We ran PBEsol on Sc<sub>2</sub>V<sub>2</sub>AsP<sub>3</sub>O<sub>16</sub> [Cm] (remark: another spin order may be lower) and found that its magnetic moment per formula unit is 4.00 μB.

When Cs<sub>2</sub>TlBiBr<sub>6</sub> [C2/m] is calculated with r2SCAN, the net moment per formula unit is 0.00 μB.

We ran r2SCAN+U on Ba2La2Co4O11 [P2/m] and found that its magnetic moment is 0.00 μB per formula unit.

We ran PBEsol on MnCu<sub>3</sub>Al<sub>6</sub> [P3m1] (remark: another spin order may be lower) and found that its magnetic moment is 1.48 μB/formula unit.

We ran r2SCAN+U on Mn3Fe3W2O12 [P1] and found that its net magnetic moment is 11.0 μB per formula unit.

When NbS<sub>2</sub>Cl<sub>2</sub> [P-1] is calculated with r2SCAN+rVV10, the magnetic moment per formula unit is 0.00 μB.

We ran PBEsol on lanthanum chromite [R-3c] (remark: not the ground state) and found that its total spin moment per formula unit is 3.0 μB.

When Fe<sub>5</sub>Co<sub>2</sub>Sn [I4/mmm] is calculated with r2SCAN (remark: another spin order may be lower), the total magnetic moment is 17.72 μB/formula unit.